Simulation summary

Q: What does r2SCAN+rVV10 give for Ag1 Br6 Ir1 K2 in No. 148?
A: The EFG tensor eigenvalue V_zz for Br is 43.1 ×10²¹ V/m², the η of the EFG at Br is 0.06, the magnitude of e²qQ/h at the Br site is 322 MHz and the highest nuclear quadrupole resonance frequency of bromine is 161 MHz.

Q: What does r2SCAN+rVV10 give for Au5Sn2Sb2 in C2/m?
A: The EFG tensor eigenvalue V_zz for Sn is -12.9 ×10²¹ V/m², the η of the EFG at Sn is 0.80, the EFG tensor eigenvalue V_zz for Sb is 11.8 ×10²¹ V/m², the η of the EFG at Sb is 0.42, the magnitude of e²qQ/h at the Sb site is 155 MHz and the highest nuclear quadrupole resonance frequency of antimony is 45.1 MHz.

Task: estimate the r²SCAN result for P7 Sr1 in No. 14.
Answer: EFG tensor eigenvalue V_zz for Sr 3.14 ×10²¹ V/m², η of the EFG at Sr 0.14, magnitude of e²qQ/h at the Sr site 23.1 MHz and highest nuclear quadrupole resonance frequency of strontium 3.85 MHz

Q: What does r2SCAN+U+rVV10 give for I7 In5 Mn1 in No. 8?
A: The EFG tensor eigenvalue V_zz for Mn is 0.68 ×10²¹ V/m², the η of the EFG at Mn is 0.17, the magnitude of e²qQ/h at the Mn site is 5.42 MHz and the highest nuclear quadrupole resonance frequency of manganese is 1.62 MHz.

Task: estimate the r²SCAN result for Ba3CeAl2O8 in P-3m1.
Answer: EFG tensor eigenvalue V_zz for Ce -11.6 ×10²¹ V/m², η of the EFG at Ce 0.00, EFG tensor eigenvalue V_zz for Al -2.90 ×10²¹ V/m², η of the EFG at Al 0.00, magnitude of e²qQ/h at the Al site 10.3 MHz and highest nuclear quadrupole resonance frequency of aluminum 3.08 MHz

Task: estimate the r2SCAN+rVV10 result for La1 P1 Y2 in No. 166.
Answer: EFG tensor eigenvalue V_zz for P 1.28 ×10²¹ V/m² and η of the EFG at P 0.00

Task: estimate the r²SCAN result for Ca8 Ga2 Sn1 in No. 12.
Answer: EFG tensor eigenvalue V_zz for Ga -3.94 ×10²¹ V/m², η of the EFG at Ga 0.63, magnitude of e²qQ/h at the Ga site 16.3 MHz and highest nuclear quadrupole resonance frequency of gallium 8.65 MHz

Task: estimate the r²SCAN result for Th2Ge in I4/mcm.
Answer: EFG tensor eigenvalue V_zz for Th -35.7 ×10²¹ V/m², η of the EFG at Th 0.83, magnitude of e²qQ/h at the Th site 2681 MHz, highest nuclear quadrupole resonance frequency of thorium 730 MHz, EFG tensor eigenvalue V_zz for Ge 13.5 ×10²¹ V/m² and η of the EFG at Ge 0.00

Q: What does r²SCAN give for Y5Rh5Ga in Cmcm?
A: The EFG tensor eigenvalue V_zz for Ga is 13.0 ×10²¹ V/m², the η of the EFG at Ga is 0.44, the magnitude of e²qQ/h at the Ga site is 53.9 MHz and the highest nuclear quadrupole resonance frequency of gallium is 27.8 MHz.

Task: estimate the r2SCAN+U result for Ca1 Ni2 O8 P2 in No. 148.
Answer: EFG tensor eigenvalue V_zz for Ca 1.13 ×10²¹ V/m², η of the EFG at Ca 0.00, magnitude of e²qQ/h at the Ca site 1.12 MHz, highest nuclear quadrupole resonance frequency of calcium 0.240 MHz, EFG tensor eigenvalue V_zz for Ni 0.167 ×10²¹ V/m² and η of the EFG at Ni 0.00

Q: What does r²SCAN give for Ni1 Rh1 Ru1 Ta1 in No. 47?
A: The EFG tensor eigenvalue V_zz for Ta is -2.44 ×10²¹ V/m², the η of the EFG at Ta is 0.56, the magnitude of e²qQ/h at the Ta site is 187 MHz, the highest nuclear quadrupole resonance frequency of tantalum is 38.7 MHz, the EFG tensor eigenvalue V_zz for Ni is 0.36 ×10²¹ V/m² and the η of the EFG at Ni is 0.53.

Q: What does r2SCAN+rVV10 give for As2 Bi1 La4 P1 in No. 10?
A: The EFG tensor eigenvalue V_zz for Bi is 2.49 ×10²¹ V/m², the η of the EFG at Bi is 0.72, the magnitude of e²qQ/h at the Bi site is 25.4 MHz, the highest nuclear quadrupole resonance frequency of bismuth is 4.05 MHz, the EFG tensor eigenvalue V_zz for P is 0.23 ×10²¹ V/m² and the η of the EFG at P is 0.64.

Task: estimate the r²SCAN result for CaLaAg in P-62m.
Answer: EFG tensor eigenvalue V_zz for Ca 0.48 ×10²¹ V/m², η of the EFG at Ca 0.64, magnitude of e²qQ/h at the Ca site 0.477 MHz, highest nuclear quadrupole resonance frequency of calcium 0.098 MHz, EFG tensor eigenvalue V_zz for La -3.45 ×10²¹ V/m² and η of the EFG at La 0.99

Task: estimate the r²SCAN result for Ca1 Cu2 P2 in No. 129.
Answer: EFG tensor eigenvalue V_zz for Ca 0.92 ×10²¹ V/m², η of the EFG at Ca 0.00, magnitude of e²qQ/h at the Ca site 0.905 MHz and highest nuclear quadrupole resonance frequency of calcium 0.194 MHz

Task: estimate the r2SCAN+rVV10 result for KLiPbCl4 in P21/m.
Answer: EFG tensor eigenvalue V_zz for K -1.02 ×10²¹ V/m², η of the EFG at K 0.59, magnitude of e²qQ/h at the K site 1.49 MHz, highest nuclear quadrupole resonance frequency of potassium 0.788 MHz, EFG tensor eigenvalue V_zz for Li -0.027 ×10²¹ V/m² and η of the EFG at Li 0.51

Task: estimate the r2SCAN+rVV10 result for Cl6 Li1 Pb1 Sm1 in No. 163.
Answer: EFG tensor eigenvalue V_zz for Cl 5.69 ×10²¹ V/m², η of the EFG at Cl 0.74, magnitude of e²qQ/h at the Cl site 11.2 MHz and highest nuclear quadrupole resonance frequency of chlorine 6.12 MHz